First-principles data

RuSi₂ (space group Fm-3m) was studied in optB88-vdW, where its unit cell volume (Z = 4) equals 190.2 Å³. Pt₃Zn₄ (space group R-3m) was studied in r2SCAN, where its unit cell volume (hexagonal axes) equals 322.1 Å³ and its number of formula units Z equals 3. Mg₃Cd₃Se₂Te₄ (space group Cm) was studied in PET-OMat-S (machine-learned potential), where its volume of the unit cell equals 786.7 Å³ and its number of atoms in the cell equals 24. Within LDA, MgHfAs2 (space group R-3m) is found to have a unit-cell volume (hexagonal axes) of 234.8 Å³, a number of formula units Z of 3 and a volume per atom of 19.56 Å³. InGaO₃ (space group P6₃/mmc) was studied in vdW-DF2, where its cell volume V (Z = 2) equals 128.9 Å³. Within PET-MAD-S 1.6 (machine-learned potential), NbMoRuPt (space group Pmmm) is found to have a unit cell volume of 61.24 Å³ and a number of atoms in the cell of 4. Within r2SCAN+U, Cs₆Co₄O₁₁ (space group C2/m) is found to have a volume of the unit cell (42 atoms) of 950.0 Å³ and a volume per atom of 22.62 Å³. K₂Cd₂OSe₂ (space group C2/m) was studied in PBEsol, where its cell volume V equals 347.2 Å³ and its number of atoms in the cell equals 14. SrPr₃Ir₂Ge₆ (space group P6/mmm) was studied in r2SCAN, where its volume of the conventional unit cell equals 273.6 Å³, its number of atoms in the cell equals 12 and its volume per atom equals 22.80 Å³. ordered YbGe₀.₇₅Si₀.₂₅ (space group Pmm2) was studied in r2SCAN, where its cell volume (8 atoms) equals 181.4 Å³. Within SevenNet-l3i5 (machine-learned potential), Ti₃AlN₂ MAX phase is found to have a unit-cell volume of 143.9 Å³, a number of atoms in the cell of 12 and a volume per atom of 11.99 Å³. In₄Al₄P₄Sb₃As (space group Cm) was studied in PBE, where its unit-cell volume equals 888.1 Å³ and its number of formula units Z equals 2. In3Se4 (space group P-3m1) was studied in vdW-DF3-opt2, where its unit cell volume equals 204.8 Å³ and its number of formula units Z equals 1. Within PBEsol, K₂NaBr₃ (space group Immm) is found to have a volume of the conventional unit cell of 385.0 Å³, a number of formula units Z of 2 and a volume per atom of 32.09 Å³. KNa2BO3 (space group Pmmn) was studied in r2SCAN, where its cell volume V equals 186.5 Å³, its number of formula units Z equals 2 and its volume per atom equals 13.32 Å³. Y₂GeMoO₈ (space group I-4) was studied in r2SCAN-L, where its unit cell volume (Z = 2) equals 287.1 Å³. TaRuAs (space group F-43m) was studied in r2SCAN, where its cell volume (12 atoms) equals 208.7 Å³ and its volume per atom equals 17.39 Å³. Mg₁₅PbSn₁₆P₃₂ (space group I-4) was studied in r2SCANh, where its unit cell volume (128 atoms) equals 3222 Å³ and its volume per atom equals 25.17 Å³. HfRhCuZn (space group I-4m2) was studied in PET-OMat-S (machine-learned potential), where its volume of the unit cell (8 atoms) equals 121.4 Å³ and its volume per atom equals 15.18 Å³. VRuNiSi₃ (space group Pmm2) was studied in MACE-MPA-0 (machine-learned potential), where its unit-cell volume equals 87.98 Å³ and its number of formula units Z equals 1. CaTe (calcium monotelluride) (space group P6₃/mmc) was studied in r2SCAN+rVV10, where its volume of the unit cell equals 157.0 Å³ and its number of atoms in the cell equals 4. Within r2SCAN, Co5Al (space group Cmmm) is found to have a unit cell volume (Z = 2) of 135.0 Å³. Within PBEsol, Rh₃As₂ (space group P-3m1) is found to have a volume of the conventional unit cell (5 atoms) of 76.49 Å³ and a volume per atom of 15.30 Å³. Within r2SCAN, ZrSnTe₄ (space group I-4) is found to have a cell volume (Z = 2) of 483.3 Å³. MgNiGe (space group Pnma) was studied in r2SCAN, where its unit cell volume equals 179.4 Å³, its number of formula units Z equals 4 and its volume per atom equals 14.95 Å³. Within r2SCAN+rVV10, Ta2V2CrRh (space group Cm) is found to have a unit-cell volume of 348.5 Å³ and a number of formula units Z of 4. Zr2Ni3 (space group Fdd2) was studied in r2SCAN, where its volume of the unit cell equals 601.6 Å³, its number of atoms in the cell equals 40 and its volume per atom equals 15.04 Å³. Within MACE-MPA-0 (machine-learned potential), MnHg₂Ga₂ (space group Fmmm) (remark: not the ground state) is found to have a unit cell volume of 434.2 Å³, a number of atoms in the cell of 20 and a volume per atom of 21.71 Å³. Within r2SCAN+rVV10, AcLuS₃ (space group Cmcm) is found to have a unit cell volume of 489.4 Å³ and a number of formula units Z of 4. Within PET-OMat-S (machine-learned potential), Ti₃Sb (space group Cmcm) is found to have a unit cell volume of 285.2 Å³, a number of atoms in the cell of 16 and a volume per atom of 17.82 Å³. LiBC4P4 (space group P-43m) was studied in HSE06, where its unit cell volume (10 atoms) equals 284.2 Å³. ordered Cd₀.₅Zn₀.₅O (space group P3m1) was studied in PBE, where its volume of the unit cell equals 173.3 Å³ and its number of atoms in the cell equals 12.